{"formula": "Cs1 Cu1 O2", "sg": "Cmcm, #63", "case": "at 300 K", "xc": "r2SCAN", "median phonon group velocity (heat-carrying modes, minimum-κ direction) [km/s]": 1.1, "median lifetime of heat-carrying phonons along the direction of lowest thermal conductivity [ps]": 11}
{"formula": "Fe1 Fr1 O8 Se2", "sg": "R-3, #148", "xc": "r2SCAN+U", "ΔEf [eV per atom]": -1.23}
{"formula": "Bi1 O5 Ru1", "sg": "P1, #1", "xc": "r2SCAN+rVV10", "O 2p electron count per atom (filled states)": 4.7, "VBM-referenced center of mass of the occupied O 2p partial DOS [eV]": -3.59}
{"formula": "Fe2 Ge1 Si1", "sg": "P4/mmm, #123", "xc": "r2SCAN", "absorption cross section per particle volume (C_abs/V) for a small sphere immersed in water, 400 to 700 nm [μm²/μm³]": 12, "absorption cross section per particle volume (C_abs/V) for a small sphere immersed in water, 700 to 1350 nm [μm²/μm³]": 5.2}
{"formula": "CsHg(CO3)2", "sg": "C2/c", "xc": "r2SCAN", "Vzz at the Cs nucleus [×10²¹ V/m²]": 3.03, "EFG asymmetry (Cs)": 0.29, "modulus of the cesium nuclear quadrupole coupling e²Qq/h [MHz]": 0.252, "highest Cs NQR frequency [MHz]": 0.053, "Vzz at the C nucleus [×10²¹ V/m²]": 3.83, "EFG asymmetry (C)": 0.49}
{"formula": "Ba1 Ge1 O6 Te1", "sg": "P-6c2, #188", "case": "valence-band holes", "xc": "r2SCAN with spin–orbit coupling", "300 K Seebeck coefficient when doped to 1e+18 carriers per cubic centimeter [μV K⁻¹]": 672, "300 K Seebeck coefficient when doped to 1e+19 carriers per cubic centimeter [μV K⁻¹]": 474, "300 K Seebeck coefficient when doped to 1e+20 carriers per cubic centimeter [μV K⁻¹]": 284, "300 K Seebeck coefficient when doped to 1e+21 carriers per cubic centimeter [μV K⁻¹]": 132}
{"formula": "In3 Ir2 Mg3 Rh1", "sg": "P-62m, #189", "xc": "r2SCAN+SOC", "ΔEf [eV per atom]": -0.31}
{"formula": "Ca1 Co1 H6 Rb1", "sg": "F-43m, #216", "xc": "r2SCAN", "Vzz at the Rb nucleus [×10²¹ V/m²]": 0.00, "Vzz at the Ca nucleus [×10²¹ V/m²]": 0.00, "Vzz at the Co nucleus [×10²¹ V/m²]": 0.00, "Vzz at the H nucleus [×10²¹ V/m²]": 0.98, "EFG asymmetry (H)": 0.02, "modulus of the hydrogen nuclear quadrupole coupling e²Qq/h [MHz]": 0.068}